Computed values

r²SCAN+rVV10 predicts that Sc2AlSi in Amm2 has a conventional cell volume of 155.8 Å³ and a number of formula units Z of 2. r²SCAN gives ordered Mg0.25Cd0.75O in Cmmm a cell volume V of 195.1 Å³, a number of atoms in the cell of 16 and a volume per atom of 12.20 Å³. PET-OMAD-S (machine-learned potential) predicts that PbHgSe2 in P-4m2 has a cell volume (Z = 1) of 134.0 Å³. HSE predicts that O6 Sc1 Y3 in R-3 has a unit cell volume (hexagonal axes, 60 atoms) of 842.1 Å³. HSE gives O6 Si1 Zn4 in I-4 a cell volume V of 255.9 Å³ and a number of formula units Z of 2. r²SCAN predicts that Au2 Hf1 Ni3 in R3m has a unit cell volume (hexagonal axes, Z = 3) of 255.2 Å³. PET-MAD-S 1.6 (machine-learned potential) predicts that Fr3Cs3H2F4 in C2/m has a cell volume V of 717.9 Å³ and a number of atoms in the cell of 24. SCAN+rVV10 gives InAu3O6 in P-1 a conventional cell volume (10 atoms) of 134.2 Å³.